DFT results

F4In2Zn [No. 11] by r2SCAN+rVV10 => valence-band separation E_v1 − E_v2 1.97 eV
InGaThBr6 [P-31c] by r2SCAN+rVV10 => valence-band separation E_v1 − E_v2 0.00 eV
CdS4SnTl2 [No. 121] by r2SCAN+rVV10 => valence-band separation E_v1 − E_v2 1.07 eV
BiNa2S4Sm [No. 10] by r2SCAN => valence-band separation E_v1 − E_v2 0.83 eV